Computed values

When Zr4InC2Sb in P-6m2 is calculated with r2SCAN, the elastic tensor component C11 is 217 GPa, the elastic tensor component C12 is 94.9 GPa, the elastic tensor component C13 is 81.4 GPa, the elastic tensor component C33 is 239 GPa and the elastic tensor component C44 is 87.3 GPa. When Bi₂Ti₃(PO₄)₆ in R3 is calculated with r2SCAN, the elastic tensor component C11 is 97.7 GPa, the elastic tensor component C12 is 25.8 GPa, the elastic tensor component C13 is 49.0 GPa, the elastic tensor component C33 is 100 GPa, the elastic tensor component C44 is 38.8 GPa and the elastic tensor component C14 is 7.0 GPa.